Simulation summary

triclinic C₁₀H₉CuN₃O₆PV (space group P1̄) / r2SCAN+rVV10 / site-averaged Cu spin moment (incl. induced contributions) 1 μB
orthorhombic ZrFeAs (space group Pnma) / r2SCAN meta-GGA / site-averaged Fe spin moment (incl. induced contributions) 2.39 μB
tetragonal HfFeAs (space group P4/nmm) / r2SCAN meta-GGA / site-averaged Fe spin moment (incl. induced contributions) 2.44 μB
monoclinic Na₃Cd₂RuO₆ (space group C2/m) / r2SCAN meta-GGA / site-averaged Ru spin moment (incl. induced contributions) 2.91 μB
trigonal MnTi₂S₆ (space group P3̄m1) / r2SCAN+rVV10 / site-averaged Mn spin moment (incl. induced contributions) 3 μB
huntite-type GdFe₃(BO₃)₄ / r2SCAN+U / site-averaged Gd spin moment (incl. induced contributions) 7 μB / site-averaged Fe spin moment (incl. induced contributions) 5 μB
monoclinic C₆H₄Cl₂MnN₂ (space group P2₁/c) / r2SCAN+rVV10 / site-averaged Mn spin moment (incl. induced contributions) 5 μB
TiVSe3 (space group R-3) / r2SCAN meta-GGA / site-averaged V spin moment (incl. induced contributions) 2.69 μB
InVF6 (space group R-3) / r2SCAN+U / site-averaged V spin moment (incl. induced contributions) 2 μB
hexagonal EuTl₃ (space group P6₃/mmc) / r2SCAN+U / site-averaged Eu spin moment (incl. induced contributions) 7.2 μB
trigonal Ba₃MgPt₂O₉ (space group P3̄m1) / r2SCAN meta-GGA / site-averaged Pt spin moment (incl. induced contributions) 1 μB
Ba2Pt3RuO12 (space group R-3m) / r2SCAN meta-GGA / site-averaged Ru spin moment (incl. induced contributions) 1.73 μB